According to MACE-MPA-0 (machine-learned potential), GaIn₃Au₄Hf₄ [P4̄3m] has a shear modulus (VRH average) of 38.16 GPa, a Hill-averaged Young's modulus of 101.9 GPa, a max. Γ phonon freq. (computed cell) of 157.6 1/cm, a HfAuIn–HfAuGa mixing energy (F4̄3m endmembers as reference) of 8.277 meV/atom, a VRH Poisson's ratio of 0.335 and an aggregate compressional wave velocity VP of 3.593 km/s.
According to GGA-PBEsol, Cu₃HfS₄ [P4̄3m] has a shear modulus (VRH average) of 18.94 GPa, a Hill-averaged Young's modulus of 48.61 GPa, a C11 of 85.53 GPa, a C12 of 13.26 GPa, a C44 of 11.92 GPa and a VRH Poisson's ratio of 0.283.
According to PET-OMAD-S (machine-learned potential), PbSnGe₃Si₃ [Pm] has a shear modulus (VRH average) of 29.67 GPa, a Hill-averaged Young's modulus of 76.39 GPa, a max. Γ phonon freq. (computed cell) of 379.3 1/cm, a Sn₂Ge₃Si₃–Pb₂Ge₃Si₃ mixing energy (Pm endmembers as reference) of -3.282 meV/atom, a VRH Poisson's ratio of 0.287 and an aggregate compressional wave velocity VP of 4.344 km/s.
At the MACE-MPA-0 (machine-learned potential) level, SnAuIn [I4/mmm] shows a shear modulus (VRH average) of 5.98 GPa, a Hill-averaged Young's modulus of 17.31 GPa, a C11 of 63.17 GPa, a C12 of 53.70 GPa, a C13 of 45.48 GPa and a C33 of 83.19 GPa.
According to PET-OMat-S (machine-learned potential), In₄Hg₃CdLa₄Mg₄ [P4̄3m] (in the unit cell of Mg₄La₄Zn₃CdIn₄) has a shear modulus (VRH average) of 20.75 GPa, a Hill-averaged Young's modulus of 55.96 GPa, a C11 of 82.58 GPa, a C12 of 50.85 GPa, a C44 of 24.84 GPa and a VRH Poisson's ratio of 0.348.
At the PET-OMat-S (machine-learned potential) level, MnFe3Co2Ni2 [C222] shows a shear modulus (VRH average) of 67.75 GPa, a Hill-averaged Young's modulus of 169.6 GPa, a max. Γ phonon freq. (computed cell) of 298.9 1/cm, a Mn₂CoNi–Fe₂CoNi mixing energy (I4̄m2 endmembers as reference) of 13.32 meV/atom, a VRH Poisson's ratio of 0.251 and an aggregate compressional wave velocity VP of 4.914 km/s.
According to MACE-MPA-0+D3(BJ) (machine-learned potential), K₂SiAs₂ [Ibam] has a shear modulus (VRH average) of 8.72 GPa, a Hill-averaged Young's modulus of 24.05 GPa, a VRH Poisson's ratio of 0.379, an aggregate compressional wave velocity VP of 3.876 km/s, an isotropic aggregate VS of 1.711 km/s and a θD from the mean sound velocity of 188.1 K.
At the PET-MAD-S 1.6+D3(BJ) (machine-learned potential) level, I₂BrF [C2/m] shows a shear modulus (VRH average) of 4.28 GPa, a Hill-averaged Young's modulus of 10.93 GPa, a max. Γ phonon freq. (computed cell) of 399.4 1/cm, an IBr–IF mixing energy (Cmcm endmembers as reference) of 3.068 meV/atom and a VRH Poisson's ratio of 0.277.
According to PET-OMAD-S (machine-learned potential), SnAlMo₆ [Pm3̄] has a shear modulus (VRH average) of 124.3 GPa, a Hill-averaged Young's modulus of 315.1 GPa, a max. Γ phonon freq. (computed cell) of 328.3 1/cm, a Mo₃Sn–Mo₃Al mixing energy (Pm3̄n endmembers as reference) of 5.356 meV/atom, a VRH Poisson's ratio of 0.268 and an aggregate compressional wave velocity VP of 6.384 km/s.
At the PET-MAD-S 1.6 (machine-learned potential) level, Ag5ScF8 [C2/m] shows a shear modulus (VRH average) of 7.34 GPa, a Hill-averaged Young's modulus of 20.96 GPa, a VRH Poisson's ratio of 0.427, an aggregate compressional wave velocity VP of 3.183 km/s, an isotropic aggregate VS of 1.138 km/s and a θD from the mean sound velocity of 154.7 K.
At the SevenNet-l3i5 (machine-learned potential) level, ScCsTe₂ [R3̄m] shows a shear modulus (VRH average) of 12.30 GPa, a Hill-averaged Young's modulus of 32.20 GPa, a C11 of 46.00 GPa, a C12 of 19.02 GPa, a C13 of 19.85 GPa and a C33 of 43.23 GPa.
According to MACE-MPA-0 (machine-learned potential), AuPd₃Fe [Cmcm] has a shear modulus (VRH average) of 56.57 GPa, a Hill-averaged Young's modulus of 151.8 GPa, a VRH Poisson's ratio of 0.342, an aggregate compressional wave velocity VP of 4.368 km/s, an isotropic aggregate VS of 2.140 km/s and a θD from the mean sound velocity of 287.7 K.
At the MACE-MPA-0 (machine-learned potential) level, Co3Cu [Imm2] shows a shear modulus (VRH average) of 77.05 GPa, a Hill-averaged Young's modulus of 202.1 GPa, a max. Γ phonon freq. (computed cell) of 263.7 1/cm, a VRH Poisson's ratio of 0.312, an aggregate compressional wave velocity VP of 5.610 km/s and an isotropic aggregate VS of 2.934 km/s.
At the MACE-MPA-0 (machine-learned potential) level, Rb₆O₂ClBr [Cmmm] shows a shear modulus (VRH average) of 9.56 GPa, a Hill-averaged Young's modulus of 24.49 GPa, a VRH Poisson's ratio of 0.281, an aggregate compressional wave velocity VP of 3.086 km/s, an isotropic aggregate VS of 1.704 km/s and a θD from the mean sound velocity of 175.7 K.
At the PET-OMat-S (machine-learned potential) level, CuCoRuTa [F4̄3m] shows a shear modulus (VRH average) of 43.86 GPa, a Hill-averaged Young's modulus of 122.7 GPa, a C11 of 215.7 GPa, a C12 of 195.5 GPa, a C44 of 102.8 GPa and a VRH Poisson's ratio of 0.399.
According to MACE-MPA-0 (machine-learned potential), KAuO [I4/mmm] has a shear modulus (VRH average) of 14.98 GPa, a Hill-averaged Young's modulus of 38.80 GPa, a C11 of 63.18 GPa, a C12 of 23.91 GPa, a C13 of 13.82 GPa and a C33 of 56.26 GPa.
According to SevenNet-0 (machine-learned potential), PdAg₃PtNb [C2/m] has a shear modulus (VRH average) of 33.60 GPa, a Hill-averaged Young's modulus of 93.55 GPa, a max. Γ phonon freq. (computed cell) of 194.8 1/cm, an energy difference ΔE with respect to the Pm ordered configuration of 4.583 meV/atom, a VRH Poisson's ratio of 0.392 and an aggregate compressional wave velocity VP of 4.007 km/s.
According to GGA-PBEsol, InGa5BSb7 [R3m] has a shear modulus (VRH average) of 29.23 GPa, a Hill-averaged Young's modulus of 74.06 GPa, a C11 of 91.99 GPa, a C12 of 34.66 GPa, a C13 of 28.25 GPa and a C33 of 111.4 GPa.
According to PET-OMat-S (machine-learned potential), LaLuNi2Sn [Cmmm] has a shear modulus (VRH average) of 31.00 GPa, a Hill-averaged Young's modulus of 82.22 GPa, a max. Γ phonon freq. (computed cell) of 198.6 1/cm, a La₂Ni₂Sn–Lu₂Ni₂Sn mixing energy (P4/mbm endmembers as reference) of 27.78 meV/atom, a VRH Poisson's ratio of 0.326 and an aggregate compressional wave velocity VP of 3.679 km/s.
At the rVV10 level, Ga2Te4S [C2/m] shows a shear modulus (VRH average) of 13.42 GPa, a Hill-averaged Young's modulus of 33.91 GPa, a max. Γ phonon freq. (computed cell) of 234.1 1/cm and a VRH Poisson's ratio of 0.263.
According to SevenNet-l3i5 (machine-learned potential), Hf3VFe4 [P4/mmm] has a shear modulus (VRH average) of 28.72 GPa, a Hill-averaged Young's modulus of 82.17 GPa, a C11 of 266.7 GPa, a C12 of 148.3 GPa, a C13 of 161.9 GPa and a C33 of 301.2 GPa.
According to PET-OMat-S (machine-learned potential), Ga₄InAlP₂Sb₄ [Cm] has a shear modulus (VRH average) of 27.22 GPa, a Hill-averaged Young's modulus of 68.80 GPa, a max. Γ phonon freq. (computed cell) of 325.9 1/cm, an InGa₂PSb₂–AlGa₂PSb₂ mixing energy (P3m1 endmembers as reference) of 0.757 meV/atom, a VRH Poisson's ratio of 0.264 and a Vickers hardness HV from an empirical formula of 4.111 GPa.
At the GGA-PBEsol level, AlIn₃AsSb₃ [Cm] shows a shear modulus (VRH average) of 23.17 GPa, a Hill-averaged Young's modulus of 59.81 GPa, a max. Γ phonon freq. (computed cell) of 308.8 1/cm, a VRH Poisson's ratio of 0.291, a Vickers hardness HV from an empirical formula of 3.498 GPa and an aggregate compressional wave velocity VP of 3.831 km/s.
At the PET-OMat-S (machine-learned potential) level, MoNbSi₂C₄ [P3m1] (P3m1 atomic arrangement with 30% mixed pairs) shows a shear modulus (VRH average) of 66.72 GPa, a Hill-averaged Young's modulus of 179.5 GPa, a C11 of 310.2 GPa, a C12 of 117.4 GPa, a C13 of 126.5 GPa and a C33 of 389.5 GPa.
At the PET-OMat-S (machine-learned potential) level, YSc2In2N5 [Imm2] shows a shear modulus (VRH average) of 99.74 GPa, a Hill-averaged Young's modulus of 249.6 GPa, a VRH Poisson's ratio of 0.251, an aggregate compressional wave velocity VP of 6.945 km/s, an isotropic aggregate VS of 4.004 km/s and a θD from the mean sound velocity of 566.2 K.
According to SevenNet-0 (machine-learned potential), AlPdPt₂ [P4/mbm] (remark: doubtful: it relaxed to a cell whose proportions differ from the given one's by over 8%) has a shear modulus (VRH average) of 42.33 GPa, a Hill-averaged Young's modulus of 118.0 GPa, a C11 of 260.8 GPa, a C12 of 130.3 GPa, a C13 of 172.0 GPa and a C33 of 199.1 GPa.
According to GGA-PBEsol, HgAgFrS₂ [I4̄m2] has a shear modulus (VRH average) of 9.19 GPa, a Hill-averaged Young's modulus of 25.11 GPa, a C11 of 66.88 GPa, a C12 of 15.73 GPa and a C13 of 20.30 GPa.
According to LDA, CdK₂Ge [Cmcm] has a shear modulus (VRH average) of 11.58 GPa, a Hill-averaged Young's modulus of 29.51 GPa, a VRH Poisson's ratio of 0.274, an aggregate compressional wave velocity VP of 3.210 km/s, an isotropic aggregate VS of 1.791 km/s and a θD from the mean sound velocity of 190.5 K.
According to PET-OMAD-S (machine-learned potential), Nb₃Zr₃C₄ [C2] has a shear modulus (VRH average) of 116.5 GPa, a Hill-averaged Young's modulus of 295.8 GPa, a VRH Poisson's ratio of 0.269, an aggregate compressional wave velocity VP of 7.146 km/s, an isotropic aggregate VS of 4.015 km/s and a θD from the mean sound velocity of 554.6 K.
At the SevenNet-l3i5+D3(BJ) (machine-learned potential) level, TaNO₂F₆ [C2/m] (remark: doubtful: it relaxed to a cell whose proportions differ from the given one's by over 8%) shows a shear modulus (VRH average) of 4.69 GPa, a Hill-averaged Young's modulus of 10.92 GPa and a VRH Poisson's ratio of 0.163.
According to r2SCAN+D3(BJ), strontium indium oxide (SrIn₂O₄) [R3̄m] (in the unit cell of SrBi₂O₄) (remark: doubtful: a control may not isolate what it is meant to, or may not be quite as described) has a shear modulus (VRH average) of 28.97 GPa, a Hill-averaged Young's modulus of 67.84 GPa, a C11 of 56.34 GPa, a C12 of 6.16 GPa, a C13 of 21.36 GPa and a C33 of 133.8 GPa.
According to PET-OMAD-S (machine-learned potential), ordered AlAs₀.₅Sb₀.₅ [P4̄m2] has a shear modulus (VRH average) of 32.60 GPa, a Hill-averaged Young's modulus of 82.31 GPa, a C11 of 107.4 GPa, a C12 of 23.25 GPa, a C13 of 43.15 GPa and a C33 of 86.15 GPa.